r2SCAN+rVV10 predicts that B1 K1 Se2 (C2/c, No. 15) has a cell volume of 393.6 Å³ and a number of formula units Z of 4.

DFT-r2SCAN gives Al4 Au2 La1 (Pnma, No. 62) a cell volume V of 533.7 Å³ and a number of atoms in the cell of 28.

r2SCAN+U predicts that Ba3 Mn2 O9 Ru1 (R3m, No. 160) has a cell volume (hexagonal axes, Z = 3) of 599.9 Å³.

DFT-r2SCAN predicts that Nb2 O6 Sc1 (P2_1/c, No. 14) has a unit cell volume of 213.4 Å³ and a number of atoms in the cell of 18.